Simulation summary

With r²SCAN, we obtain for MoTa$_3$V$_2$ (#65) a unit cell volume (24 atoms) of 390.7 Å³. With r²SCAN, we obtain for Mg2Zn2Se3Te (Cm) a unit-cell volume of 416.2 Å³ and a number of formula units Z of 2. With PBE, we obtain for SnTe2S6 (P-31m) a unit-cell volume (Z = 1) of 258.2 Å³. Calculations on AgF$_2$H (#194) with r²SCAN yield a conventional cell volume (Z = 2) of 111.8 Å³. Calculations on As$_7$Ge$_4$InRb$_2$ (#8) with r²SCAN yield a volume of the unit cell of 846.4 Å³ and a number of atoms in the cell of 28. With HSE06, we obtain for Ir$_2$LaNbTa (#22) a unit cell volume (Z = 4) of 421.2 Å³. Calculations on As$_2$TeZn (#160) with PET-MAD-S 1.6+D3(BJ) (machine-learned potential) yield a volume of the unit cell (hexagonal axes) of 302.0 Å³ and a number of formula units Z of 3. Calculations on Ni$_2$Si$_2$Zn (#139) with LDA yield a unit cell volume (10 atoms) of 128.4 Å³. With SevenNet-l3i5+D3(BJ) (machine-learned potential), we obtain for O$_5$SbTa (#107) a cell volume V of 261.6 Å³, a number of formula units Z of 2 and a volume per atom of 18.68 Å³. Calculations on GeLaPPd (#129) with MACE-MPA-0 (machine-learned potential) yield a unit cell volume (Z = 2) of 168.5 Å³ and a volume per atom of 21.06 Å³. With SevenNet-l3i5 (machine-learned potential), we obtain for GeMn$_8$Ru$_4$Si$_3$ (#215) a volume of the conventional unit cell (16 atoms) of 197.5 Å³. With PBEsol, we obtain for TaNi5 (F-43m) a volume of the unit cell of 274.8 Å³ and a number of formula units Z of 4. With r2SCAN+rVV10, we obtain for As$_2$MoTe$_2$ (#156) a unit-cell volume (5 atoms) of 129.5 Å³. With r²SCAN, we obtain for Sc3In3TeO12 (R3) a unit cell volume (hexagonal axes, Z = 3) of 676.0 Å³. With AM05, we obtain for CaCuP (#194) a unit cell volume of 108.5 Å³ and a number of formula units Z of 2. With PBE, we obtain for Al$_2$AsIn$_2$P$_3$ (#38) a unit cell volume (16 atoms) of 386.0 Å³. With r²SCAN, we obtain for AgNa$_2$PS$_4$ (#82) a conventional cell volume of 352.9 Å³ and a number of formula units Z of 2. Calculations on Np$_3$S$_5$ (#62) with r²SCAN yield a unit cell volume of 718.4 Å³, a number of atoms in the cell of 32 and a volume per atom of 22.45 Å³. Calculations on BRu$_3$Zr (#221) with MS2 yield a volume of the conventional unit cell (5 atoms) of 68.52 Å³. With SCAN+rVV10, we obtain for Al$_2$GaN$_3$ (#44) a unit cell volume of 128.0 Å³ and a number of formula units Z of 2. With r2SCAN+U, we obtain for FeGaMnO$_4$ (#8) a cell volume V (Z = 4) of 304.4 Å³. Calculations on I-Cu$_2$S$_4$W with PET-OMAD-S+D3(BJ) (machine-learned potential) yield a volume of the unit cell of 269.6 Å³ and a number of atoms in the cell of 14. Calculations on AlInN$_5$Y$_3$ (#8) with r²SCAN yield a conventional cell volume (Z = 2) of 267.5 Å³. With LDA, we obtain for Ba2HfO4 (I4/mmm) a unit cell volume (14 atoms) of 224.7 Å³.